DFT results

[GGA-PBEsol] RbNaLiNiO2 [I-4m2]: formation energy from the elements = -1.09 eV per atom